Simulation summary

We ran DFT (r2SCAN) on monoclinic K2Y4Cu4Se9(001) surface (C2/m) (Cu-terminated, with Se beneath) and found that its calculated Eg,surf is 0.95 eV.